First-principles data

We ran r2SCAN meta-GGA on CaCuO2 in Cmcm and found that its O rms displacement from equilibrium along a, ⟨u_a²⟩^(1/2), at 298 K is 0.115 Å, its u_rms(O) along b at 298 K is 0.071 Å and its root-mean-square displacement of oxygen along the c axis at 298 K is 0.079 Å.
When BaO (baria) in P6_3mc is calculated with r2SCAN meta-GGA, the net spin moment is 0.0 μB/atom.